r2SCAN+rVV10 predicts that non-crystalline Si0.84Zr0.16O0.669N0.887 (remark: a learned potential made the glass) has a vibrational entropy at 300 K of 1.52 k_B per atom and an E_ZPE of 102 meV/atom.
r2SCAN predicts that Ni9Pt2Ge [P4/mmm] has an energy above hull (E_hull) of 21 meV/atom, a crystal binding energy relative to isolated atoms of 4.88 eV per atom, a total DOS at the Fermi energy of 1.05 per eV per atom, a bare Sommerfeld coefficient of 29.6 mJ/(mol K²), a crystal density of 11.81 g cm⁻³ and a formation energy per atom including spin-orbit coupling of -0.119 eV per atom.